At the r²SCAN level, ScRh2IrB (scandium rhodium iridium boride) in P4/mmm, No. 123 shows a field gradient's asymmetry (B) of 0.00.